{"formula": "C14 Laves phase Os2Lu", "xc": "DFT (PBE)", "unit cell volume (Z = 4) [Å³]": 209.3, "volume per atom [Å³]": 17.44}
{"formula": "Sr2AgGe", "sg": "P21/m", "xc": "r2SCAN meta-GGA", "unit-cell volume [Å³]": 243.8, "number of formula units Z": 2}
{"formula": "tetragonal Sn3CuBa", "sg": "I4mm, No. 107", "xc": "BEEF-vdW", "volume of the conventional unit cell (Z = 2) [Å³]": 282.5, "volume per atom [Å³]": 28.25}
{"formula": "HgSnZn2Te4", "sg": "I-4", "xc": "BEEF-vdW", "unit-cell volume [Å³]": 580.6, "number of formula units Z": 2}
{"formula": "tavorite-type LiVPO5H", "xc": "r²SCAN+U+rVV10", "unit cell volume [Å³]": 173.0, "number of formula units Z": 2, "volume per atom [Å³]": 9.610}
{"formula": "Sn4Se5S", "sg": "C2/m", "xc": "r²SCAN+rVV10", "volume of the conventional unit cell [Å³]": 533.2, "number of atoms in the cell": 20}
{"formula": "tetragonal Co6TaMg", "sg": "P4/mmm, No. 123", "xc": "HSE06 hybrid DFT", "unit cell volume [Å³]": 101.7, "number of formula units Z": 1, "volume per atom [Å³]": 12.72}
{"formula": "monoclinic TiHf5C6", "sg": "C2/m, No. 12", "xc": "r2SCAN meta-GGA", "unit cell volume [Å³]": 291.1, "number of formula units Z": 2}
{"formula": "Ag2Zn4AlGaO8", "sg": "Amm2", "xc": "DFT (PBEsol)", "remark": "doubtful: it relaxed to a cell whose proportions differ from the given one's by over 8%", "conventional cell volume [Å³]": 393.7, "number of formula units Z": 2, "volume per atom [Å³]": 12.30}
{"formula": "AgGeBi", "sg": "P3m1", "xc": "r²SCAN-L", "remark": "doubtful: the cell's symmetry or starting geometry may have kept it from a lower structure", "unit-cell volume [Å³]": 72.44, "number of atoms in the cell": 3}
{"formula": "rhombohedral CdPb3STe3", "sg": "R3m, No. 160", "xc": "PET-MAD-S 1.6 (machine-learned potential)", "cell volume (hexagonal axes) [Å³]": 747.1, "number of formula units Z": 3}
{"formula": "cubic SnRbCsBr6", "sg": "F-43m, No. 216", "xc": "optB88-vdW", "cell volume V (36 atoms) [Å³]": 1246}